First-principles data

| Compound | Symmetry | Method | Result |
|---|---|---|---|
| AgAu2Al2 | P-1 | r2SCAN | elastic tensor component C45 -3.2 GPa; elastic tensor component C46 7.1 GPa; elastic tensor component C56 1.9 GPa |
| hexagonal ScRe2 | P63/mmc | r2SCAN | elastic tensor component C11 360 GPa; elastic tensor component C12 191 GPa; elastic tensor component C13 167 GPa; elastic tensor component C33 380 GPa; elastic tensor component C44 62.2 GPa |
| monoclinic La3Al2Ge4 | C2/m | r2SCAN | elastic tensor component C44 44.0 GPa; elastic tensor component C55 14.1 GPa; elastic tensor component C66 34.0 GPa; elastic tensor component C15 -12.2 GPa; elastic tensor component C25 -2.3 GPa; elastic tensor component C35 -0.2 GPa |
| orthorhombic Ag2SnSe2S | Cmc21 | r2SCAN+rVV10 | elastic tensor component C11 50.1 GPa; elastic tensor component C12 42.8 GPa; elastic tensor component C13 35.9 GPa; elastic tensor component C22 70.5 GPa; elastic tensor component C23 42.1 GPa; elastic tensor component C33 80.3 GPa |
| orthorhombic La2Zn3Ge6 | Cmcm | r2SCAN | elastic tensor component C11 146 GPa; elastic tensor component C12 47.2 GPa; elastic tensor component C13 38.7 GPa; elastic tensor component C22 140 GPa; elastic tensor component C23 49.0 GPa; elastic tensor component C33 146 GPa |
| orthorhombic ScNbPt2Sn2 | Pmn21 | r2SCAN | elastic tensor component C11 237 GPa; elastic tensor component C12 88.4 GPa; elastic tensor component C13 108 GPa; elastic tensor component C22 234 GPa; elastic tensor component C23 106 GPa; elastic tensor component C33 218 GPa |
| cubic MgB12 (magnesium dodecaboride) | Fm-3m | r2SCAN | elastic tensor component C11 358 GPa; elastic tensor component C12 134 GPa; elastic tensor component C44 243 GPa |
| rhombohedral Y8C3NSe3 | R-3m | r2SCAN | elastic tensor component C11 194 GPa; elastic tensor component C12 55.8 GPa; elastic tensor component C13 54.1 GPa; elastic tensor component C33 174 GPa; elastic tensor component C44 72.7 GPa; elastic tensor component C14 -15.3 GPa |
| tetragonal Sn5SbTe4 | I4/m | r2SCAN+rVV10 | elastic tensor component C16 18.5 GPa |
| orthorhombic Al2CrCl8 | Pca21 | r2SCAN+U+rVV10 | elastic tensor component C44 6.2 GPa; elastic tensor component C55 5.7 GPa; elastic tensor component C66 7.9 GPa |
| monoclinic Ca2Al2Ge3 | C2/m | r2SCAN | elastic tensor component C46 -3.6 GPa |
| hexagonal Ta2Zn3Al | P63/mmc | r2SCAN | elastic tensor component C11 321 GPa; elastic tensor component C12 87.3 GPa; elastic tensor component C13 105 GPa; elastic tensor component C33 288 GPa; elastic tensor component C44 114 GPa |